Hg2RbFr2F7 [I4/mmm] was studied in DFT-r2SCAN, where its zz component of the Fr electric-field-gradient tensor in its principal axis system equals -5.36 ×10²¹ V/m², its EFG asymmetry parameter η at the Fr site equals 0.00, its zz component of the Rb electric-field-gradient tensor in its principal axis system equals 0.70 ×10²¹ V/m², its EFG asymmetry parameter η at the Rb site equals 0.00, its Rb quadrupolar coupling constant C_Q (absolute value) equals 2.26 MHz and its highest pure quadrupole resonance frequency of rubidium equals 1.13 MHz.